Simulation summary

AuPd<sub>4</sub>La<sub>2</sub>Si<sub>3</sub> in P-4m2, No. 115 | r2SCAN | energy above the ground-state hull 71 meV atom⁻¹ | cohesive energy 5.01 eV atom⁻¹ | D(E<sub>F</sub>) 0.55 per eV per atom | γ<sub>bare</sub> 13.0 mJ/(mol K²) | D<sub>calc</sub> 8.57 g/cm3 | DFT+SOC formation energy -0.847 eV atom⁻¹